DFT results

Formula	Space group	Method	Incompressibility [GPa]	observed
Ir2Al2Ge	P-3m1	DFT (PBEsol)	194	-
diboron trioxide (B2O3)	Cc	r2SCAN meta-GGA	190	B2O3 (amorphous, glass): bulk modulus = 14.2 GPa (ultrasonic)
Sc6In2N	Fm-3m	r2SCAN meta-GGA	81	-
Mn3GeC	Pm-3m	r2SCAN meta-GGA	100	-
Hf2Co2Ir2ZnIn	P-4m2	r2SCAN meta-GGA	183	-
HfTaC2	R-3m	r2SCAN meta-GGA	294	-
Zr5SbP2	I4/mcm	r2SCAN meta-GGA	137	-
Mg2AuSn	P4/mmm	HSE06 hybrid DFT	61	-